| formula | space group | method | D(EF) [per eV per atom] |
|---|---|---|---|
| Ba2In4GaGe3 | P-4m2 | r2SCAN meta-GGA | 0.26 |
| tetragonal Sc2IrSn | P4/mmm | r2SCAN meta-GGA | 0.55 |